Computed values

Q: What does PBEsol give for Hf5ZrO6 (P-6)?
A: The lowest zone-centre optic mode frequency (negative when imaginary) is 129.8 1/cm.

Task: estimate the r2SCAN+U result for Ba2CrPuO6 (Fm-3m).
Answer: magnetic moment per atom 0.00 Bohr magnetons per atom